1. monoclinic Y3AsTe3(001) slab (#11): DFT (r2SCAN) adsorption energy of whole H2O in r2SCAN -0.94 eV